Calculated properties

r2SCAN run on hexagonal In2Pt4YCa [P-6m2] finished: mean Bader basin volume (Ca) = 12.6 Å³, mean Bader basin volume (Y) = 14.6 Å³, mean Bader basin volume (Pt) = 24.5 Å³, mean Bader basin volume (In) = 18.6 Å³
r2SCAN run on rhombohedral Al3Ca2Li [R-3m] finished: shear modulus = 36 GPa, Young's modulus = 86 GPa